| Formula | Space group | Functional | Energy above the convex hull [meV/atom] | Cohesive energy (E_coh) [eV atom⁻¹] | N(EF) [per eV per atom] | Unenhanced Sommerfeld coefficient γ [mJ/(mol K²)] | Density ρ [g/cc] | E_form (SOC) [eV atom⁻¹] |
|---|---|---|---|---|---|---|---|---|
| Ni4Ge3Te | Pmm2 | r2SCAN | 66 | 4.26 | 0.62 | 11.68 | 8.16 | -0.189 |